DFT (LDA) gives chalcopyrite AgGaSe2 (I-42d) a volume of the unit cell of 381.7 Å³ and a number of atoms in the cell of 16. DFT-r2SCAN gives BeZn4O5 (I-4) a unit cell volume of 211.6 Å³ and a number of atoms in the cell of 20. DFT-PBEsol predicts that SnSiC2 (P3m1) has a conventional cell volume (12 atoms) of 156.9 Å³. DFT-HSE06 gives Sn4K2Se5S3 (P1) a volume of the conventional unit cell of 457.3 Å³ and a number of formula units Z of 1. LAK gives skutterudite rhodium triantimonide a cell volume V of 857.0 Å³ and a number of atoms in the cell of 32. DFT-r2SCAN predicts that InAuAgY (F-43m) has a volume of the conventional unit cell of 334.7 Å³ and a number of formula units Z of 4. DFT-PBEsol predicts that iron diantimonide (Pnnm) has a unit cell volume of 115.8 Å³ and a number of formula units Z of 2. HSE06+D3 gives BaGeAs2 (I-42d) a unit-cell volume of 427.0 Å³, a number of atoms in the cell of 16 and a volume per atom of 26.69 Å³.